{"compound": "Heusler Au2ZrIn", "space_group": "Fm-3m", "method": "the RPA on formation and cohesion (on PBEsol's orbitals)", "remark": "from hcp Zr and fcc In", "formation energy by the RPA [eV per atom]": -0.52}